With WC, we obtain for rhombohedral Ba2STe (space group R3m) (remark: doubtful: it includes the strain energy of another functional's geometry) an energy relative to the R-3m structure of 51.01 meV/atom.